Calculated properties

crystal & space group & functional & cell volume V (hexagonal axes) [Å³] & number of formula units Z \\
\hline
PbGe3Se4 & R3m & vdW-DF3-opt2 & 585.6 & 3 \\